1. InLiSi$_2$O$_6$ [#15]: hybrid DFT (HSE06) unit cell volume 452.9 Å³, number of formula units Z 4
2. Pd$_2$LaGe [#62]: DFT (r2SCAN) unit cell volume 318.1 Å³, number of atoms in the cell 16
3. BaMnGaF7 [C2/c]: DFT (r2SCAN) unit cell volume 1064 Å³, number of atoms in the cell 80
4. InAl2N3 [P-3m1]: DFT (r2SCAN) unit cell volume (6 atoms) 58.14 Å³
5. Al$_2$Pt$_2$Ba [#129]: DFT (PBEsol) unit cell volume 206.0 Å³, number of formula units Z 2
6. CsCl-type RuZr: PET-OMAD-S (machine-learned potential) unit cell volume 33.68 Å³, number of formula units Z 1
7. Ga$_2$ZnRh$_3$ [#123]: hybrid DFT (HSE06) unit cell volume (Z = 1) 80.43 Å³
8. InZn$_5$ [#155]: PET-OMAD-S (machine-learned potential) unit cell volume (hexagonal axes) 298.8 Å³, number of formula units Z 3, volume per atom 16.60 Å³
9. ScGa2CrSe6 [Cm]: r2SCAN+rVV10 unit cell volume (Z = 2) 470.8 Å³, volume per atom 23.54 Å³
10. MgGeCSe [Pmm2]: PBE+D3 unit cell volume (4 atoms) 73.10 Å³
11. Sc3Hf5 [Pmm2]: DFT (r2SCAN) unit cell volume 184.5 Å³, number of atoms in the cell 8, volume per atom 23.06 Å³
12. KLaTi2O6 [Imm2]: LC-ωPBE unit cell volume (Z = 2) 235.2 Å³
13. SnHgS2 [R3m]: DFT (r2SCAN) unit cell volume (hexagonal axes) 318.8 Å³, number of atoms in the cell 12
14. InAl4PAs4 [R3m]: DFT (r2SCAN) unit cell volume (hexagonal axes) 702.1 Å³, number of formula units Z 3, volume per atom 23.40 Å³
15. MoAl5 [Amm2]: WC unit cell volume (Z = 2) 186.6 Å³
16. HgCd$_2$S$_2$Te [#44]: mBEEF unit cell volume 345.3 Å³, number of atoms in the cell 12
17. CaAl2Te4 [R-3m]: r2SCAN+rVV10 unit cell volume (hexagonal axes, Z = 3) 685.4 Å³, volume per atom 32.64 Å³
18. InCdAgSe$_3$ [#122]: r2SCAN+rVV10 unit cell volume (Z = 8) 1337 Å³
19. SnPb$_3$S$_4$ [#166]: DFT (LDA) unit cell volume (hexagonal axes, Z = 3) 579.2 Å³
20. InAuSe$_2$ [#160]: DFT (PBEsol) unit cell volume (hexagonal axes, 12 atoms) 263.2 Å³
21. InZnLaSc [#216]: MACE-MPA-0 (machine-learned potential) unit cell volume (16 atoms) 401.1 Å³
22. γ′-AlNi$_3$ [#221]: PET-OMat-S (machine-learned potential) unit cell volume (4 atoms) 44.92 Å³
23. Bi$_2$ZrSr [#166]: PET-OMat-S (machine-learned potential) unit cell volume (hexagonal axes) 389.8 Å³, number of atoms in the cell 12, volume per atom 32.48 Å³
24. Pb$_3$Te$_4$ [#166]: rev-vdW-DF2 unit cell volume (hexagonal axes, 21 atoms) 720.6 Å³, volume per atom 34.32 Å³